Calculated properties

* amorphous WO3, interstitial Cu, mean over sites: HSE06 hybrid DFT (remark: this method failed its lab check; a learned potential made the glass; the carrier often lies away from the defect) (3+/2+) thermodynamic transition level above the valence band edge 0.76 eV, (3+/2+) thermodynamic transition level below the conduction band edge 3.01 eV, (+/0) thermodynamic transition level above the valence band edge 3.36 eV, (+/0) thermodynamic transition level below the conduction band edge 0.41 eV
* Li<sub>8</sub>PbO<sub>6</sub> in R-3, No. 148, chromium on the lithium site, frac. coords [0.02, 0.37, 0.88], Wyckoff symbol 18f: r²SCAN with HSE06 band edges (remark: further charges may be stable) (+/0) thermodynamic transition level above the valence band edge 3.04 eV, (+/0) thermodynamic transition level below the conduction band edge 1.05 eV, (0/-) thermodynamic transition level above the valence band edge 3.24 eV, (0/-) thermodynamic transition level below the conduction band edge 0.84 eV, (-/3-) thermodynamic transition level above the valence band edge 3.93 eV, (-/3-) thermodynamic transition level below the conduction band edge 0.15 eV
* Mg2ZnN2 in I4/mmm, O on N's site: HSE06 hybrid DFT (remark: further charges may be stable) (+/0) thermodynamic transition level above the valence band edge 1.29 eV, (+/0) thermodynamic transition level below the conduction band edge 0.04 eV
* ScF<sub>3</sub> in Pm-3m, No. 221, vacancy on the fluorine sublattice: HSE06 hybrid DFT (+/0) thermodynamic transition level above the valence band edge 7.23 eV, (+/0) thermodynamic transition level below the conduction band edge 1.57 eV, (0/-) thermodynamic transition level above the valence band edge 8.32 eV, (0/-) thermodynamic transition level below the conduction band edge 0.48 eV
* AgCuZnSnTe<sub>4</sub> in I-4, No. 82, aluminum on the zinc site: r²SCAN+rVV10 with HSE06 band edges (+/0) thermodynamic transition level above the valence band edge 0.43 eV, (+/0) thermodynamic transition level below the conduction band edge 0.01 eV
* Na<sub>2</sub>PdO<sub>2</sub> in Immm, No. 71, hydrogen at an interstitial site: DD-RSH-CAM (+/0) thermodynamic transition level above the valence band edge 2.77 eV, (+/0) thermodynamic transition level below the conduction band edge 2.09 eV, (0/-) thermodynamic transition level above the valence band edge 3.79 eV, (0/-) thermodynamic transition level below the conduction band edge 1.06 eV
* reidite (ZrSiO<sub>4</sub>) in I4<sub>1</sub>/a, No. 88, vacancy on the silicon sublattice: r²SCAN with HSE06 band edges (remark: further charges may be stable) (-/4-) thermodynamic transition level above the valence band edge 2.36 eV, (-/4-) thermodynamic transition level below the conduction band edge 3.62 eV
* Al<sub>40</sub>O<sub>60</sub> glass, cobalt on the aluminum site, average over sites: r2SCAN meta-GGA (remark: the same calculation in HSE06 failed its lab check; a learned potential made the glass) (+/0) thermodynamic transition level above the valence band edge 0.06 eV, (0/-) thermodynamic transition level above the valence band edge 1.64 eV, (-/2-) thermodynamic transition level above the valence band edge 4.43 eV
* Li3BO3 in P21/c, B vacancy: HSE06 hybrid DFT (remark: further charges may be stable) (2+/+) thermodynamic transition level above the valence band edge 0.29 eV, (2+/+) thermodynamic transition level below the conduction band edge 6.98 eV, (+/0) thermodynamic transition level above the valence band edge 2.42 eV, (+/0) thermodynamic transition level below the conduction band edge 4.85 eV, (0/-) thermodynamic transition level above the valence band edge 2.57 eV, (0/-) thermodynamic transition level below the conduction band edge 4.70 eV
* Mg<sub>2</sub>CdTe<sub>3</sub> in Cc, No. 9, terbium on the cadmium site: r²SCAN+rVV10 with HSE06 band edges (remark: 4f levels left out) (+/-) thermodynamic transition level above the valence band edge 2.33 eV, (+/-) thermodynamic transition level below the conduction band edge 0.38 eV
* AgMg<sub>2</sub>InS<sub>4</sub> in I-42m, No. 121, vacancy on the indium sublattice: r²SCAN with HSE06 band edges (remark: further charges may be stable) (2-/3-) thermodynamic transition level above the valence band edge 2.50 eV, (2-/3-) thermodynamic transition level below the conduction band edge 0.32 eV
* tetragonal Sr<sub>2</sub>ZnMoO<sub>6</sub>, aluminum on the zinc site: r²SCAN with HSE06 band edges (remark: further charges may be stable) (+/0) thermodynamic transition level above the valence band edge 3.11 eV, (+/0) thermodynamic transition level below the conduction band edge 0.53 eV
* LaTmO3 in Pnma, Ce on La's site: r²SCAN with HSE06 band edges (remark: 4f levels left out) (+/0) thermodynamic transition level above the valence band edge 2.88 eV, (+/0) thermodynamic transition level below the conduction band edge 3.57 eV, (0/-) thermodynamic transition level above the valence band edge 5.67 eV, (0/-) thermodynamic transition level below the conduction band edge 0.78 eV
* Ba<sub>8</sub>In<sub>8</sub>O<sub>19</sub> in Cm, No. 8, vacancy on the oxygen sublattice, at (0.22, 0.11, 0.26) on the 4b Wyckoff position: HSE06 hybrid DFT (remark: further charges may be stable) (2+/+) thermodynamic transition level above the valence band edge 0.37 eV, (2+/+) thermodynamic transition level below the conduction band edge 2.14 eV, (+/0) thermodynamic transition level above the valence band edge 0.90 eV, (+/0) thermodynamic transition level below the conduction band edge 1.61 eV, (0/2-) thermodynamic transition level above the valence band edge 2.46 eV, (0/2-) thermodynamic transition level below the conduction band edge 0.05 eV
* BaSb<sub>2</sub>B<sub>2</sub>O<sub>7</sub> in R32, No. 155, oxygen self-interstitial: r²SCAN with HSE06 band edges (remark: further charges may be stable) (0/2-) thermodynamic transition level above the valence band edge 2.75 eV, (0/2-) thermodynamic transition level below the conduction band edge 0.83 eV
* chalcopyrite BeGeP<sub>2</sub>, aluminum on the germanium site: r²SCAN with HSE06 band edges (0/-) thermodynamic transition level above the valence band edge 0.06 eV, (0/-) thermodynamic transition level below the conduction band edge 1.56 eV
* V2Te2O9 in P21/c, Cl on O's site, site 4e at 0.19 0.64 0.95: HSE06 hybrid DFT (+/0) thermodynamic transition level above the valence band edge 1.79 eV, (+/0) thermodynamic transition level below the conduction band edge 1.44 eV
* ordered Mg<sub>0.5</sub>Cd<sub>0.5</sub>Te in Pmc2<sub>1</sub>, No. 26, tellurium on the cadmium site: HSE06 hybrid DFT (2+/+) thermodynamic transition level above the valence band edge 0.30 eV, (2+/+) thermodynamic transition level below the conduction band edge 2.12 eV, (+/0) thermodynamic transition level above the valence band edge 0.57 eV, (+/0) thermodynamic transition level below the conduction band edge 1.85 eV, (0/2-) thermodynamic transition level above the valence band edge 1.64 eV, (0/2-) thermodynamic transition level below the conduction band edge 0.77 eV
* YPS<sub>4</sub> in I4<sub>1</sub>/acd, No. 142, hydrogen at an interstitial site: r²SCAN with HSE06 band edges (+/-) thermodynamic transition level above the valence band edge 2.18 eV, (+/-) thermodynamic transition level below the conduction band edge 1.03 eV
* Ca2Ti3O8 in C2/m, interstitial O: HSE06 hybrid DFT (3+/2+) thermodynamic transition level above the valence band edge 0.82 eV, (3+/2+) thermodynamic transition level below the conduction band edge 3.59 eV, (2+/0) thermodynamic transition level above the valence band edge 1.38 eV, (2+/0) thermodynamic transition level below the conduction band edge 3.04 eV, (0/2-) thermodynamic transition level above the valence band edge 2.53 eV, (0/2-) thermodynamic transition level below the conduction band edge 1.89 eV
* Ba<sub>2</sub>BN<sub>2</sub>F in Pnma, No. 62, silicon on the boron site: r²SCAN with HSE06 band edges (+/0) thermodynamic transition level above the valence band edge 1.18 eV, (+/0) thermodynamic transition level below the conduction band edge 2.52 eV, (0/-) thermodynamic transition level above the valence band edge 1.97 eV, (0/-) thermodynamic transition level below the conduction band edge 1.72 eV, (-/2-) thermodynamic transition level above the valence band edge 3.51 eV
* weberite Ca<sub>2</sub>Sb<sub>2</sub>O<sub>7</sub>, lanthanum on the calcium site, 4c (0.25, 0.25, 0.25): r²SCAN with HSE06 band edges (+/0) thermodynamic transition level above the valence band edge 3.76 eV, (+/0) thermodynamic transition level below the conduction band edge 0.02 eV
* BaZn<sub>2</sub>(PO<sub>4</sub>)<sub>2</sub> in P2<sub>1</sub>/c, No. 14, barium on the zinc site, 4e site (0.43, 0.07, 0.71): r²SCAN with HSE06 band edges (+/0) thermodynamic transition level above the valence band edge 1.25 eV, (+/0) thermodynamic transition level below the conduction band edge 4.86 eV
* Ti<sub>3</sub>Sn<sub>7</sub>O<sub>20</sub> in Cmmm, No. 65, antimony on the tin site, 4l Wyckoff site, x = 0, y = 0.5, z = 0.1: r²SCAN with HSE06 band edges (+/0) thermodynamic transition level above the valence band edge 3.10 eV, (+/0) thermodynamic transition level below the conduction band edge 0.61 eV
* La<sub>3</sub>AlO<sub>6</sub> in Cmc2<sub>1</sub>, No. 36, hydrogen at an interstitial site: r²SCAN with HSE06 band edges (+/-) thermodynamic transition level above the valence band edge 3.60 eV, (+/-) thermodynamic transition level below the conduction band edge 2.20 eV
* Hf2N2S in P-3m1, N vacancy: HSE06 hybrid DFT (remark: further charges may be stable) (3+/2+) thermodynamic transition level above the valence band edge 0.44 eV, (3+/2+) thermodynamic transition level below the conduction band edge 1.33 eV, (2+/+) thermodynamic transition level above the valence band edge 0.59 eV, (2+/+) thermodynamic transition level below the conduction band edge 1.17 eV, (+/0) thermodynamic transition level above the valence band edge 1.75 eV, (+/0) thermodynamic transition level below the conduction band edge 0.01 eV
* hexagonal Ga2S3 in P61, Ga on S's site, site 6a at 0.0 0.35 0.87: r²SCAN with HSE06 band edges (remark: further charges may be stable) (3+/2+) thermodynamic transition level above the valence band edge 0.94 eV, (3+/2+) thermodynamic transition level below the conduction band edge 1.99 eV, (2+/+) thermodynamic transition level above the valence band edge 1.08 eV, (2+/+) thermodynamic transition level below the conduction band edge 1.84 eV, (+/-) thermodynamic transition level above the valence band edge 1.47 eV, (+/-) thermodynamic transition level below the conduction band edge 1.46 eV
* Sc<sub>2</sub>(CN<sub>2</sub>)<sub>3</sub> in R-3c, No. 167, sulfur on the nitrogen site: r²SCAN with HSE06 band edges (+/-) thermodynamic transition level above the valence band edge 3.19 eV, (+/-) thermodynamic transition level below the conduction band edge 1.48 eV, (-/2-) thermodynamic transition level above the valence band edge 4.21 eV, (-/2-) thermodynamic transition level below the conduction band edge 0.46 eV, (2-/3-) thermodynamic transition level above the valence band edge 4.65 eV, (2-/3-) thermodynamic transition level below the conduction band edge 0.02 eV
* chalcopyrite AgInSe2 in I-42d, interstitial Ag: HSE06 hybrid DFT (+/0) thermodynamic transition level above the valence band edge 0.92 eV, (+/0) thermodynamic transition level below the conduction band edge 0.01 eV
* ordered Cd<sub>0.5</sub>Zn<sub>0.5</sub>Te in I-42d, No. 122, aluminum on the zinc site: HSE06 hybrid DFT (+/0) thermodynamic transition level above the valence band edge 1.86 eV, (+/0) thermodynamic transition level below the conduction band edge 0.01 eV
* Mg2VN3 in Cmc21, Mo on V's site: HSE06 hybrid DFT (+/0) thermodynamic transition level above the valence band edge 2.33 eV, (+/0) thermodynamic transition level below the conduction band edge 0.72 eV
* AgCd2GaS4 in Pmn21, Ag vacancy: r²SCAN with HSE06 band edges (remark: further charges may be stable) (0/-) thermodynamic transition level above the valence band edge 0.31 eV, (0/-) thermodynamic transition level below the conduction band edge 1.91 eV